DFT results

Compound; Space group; System; Theory; Remark; Result
La1 O1 Si1; #166; -; GW (G0W0@r2SCAN); -; calculated band gap 0.96 eV
Cu3 Mg2 Sc1; #123; -; r2SCAN; -; electronic DOS at the Fermi energy 0.43 per eV per atom
Sr2AgAu4Sb3; P-4m2; on the lattice of Ba2AgAu4Sb3; PBEsol; -; lowest zone-centre optic mode frequency (negative when imaginary) -42.09 1/cm
monoclinic CsSnCl3(010) slab; -; top layer SnCl, then Cl, Cl and 2 Cs; r2SCAN+rVV10; -; "energy of occupied surface states above the valence band maximum 0.54 eV; tensile surface stress τ averaged over in-plane directions 0.2 N/m"
Fe1 O6 Ta1 Zr1; #102; -; r2SCAN+U; -; "largest site-resolved magnetic moment 4.05 Bohr magnetons; volume magnetization μ0M 0.00 T; energy of the lowest non-ferromagnetic order relative to the ferromagnetic state -6 meV per magnetic atom"
VFeRuZn; F-43m; -; r2SCAN; -; "N_3d(EF) of V in states/(eV·V atom) 0.46; N_3d(EF) of Fe in states/(eV·Fe atom) 1.76; N_4d(EF) of Ru in states/(eV·Ru atom) 0.68; N_3d(EF) of Zn in states/(eV·Zn atom) 0.031"
TeS2; C2; -; r2SCAN+D3(BJ); -; "unit cell dimension a 7.915 angstrom; c 4.910 angstrom; crystallographic density Dx 3.908 g/cm3; average nearest-neighbor distance ⟨dNN⟩ 2.207 angstrom"
P1 S1 Sc1 Se3; #2; magnesium dopant on a scandium site; r2SCAN+rVV10 with HSE06 band edges; further charges may be stable; "(0/-) thermodynamic transition level above the valence band edge 0.73 eV; (0/-) thermodynamic transition level below the conduction band edge 1.27 eV"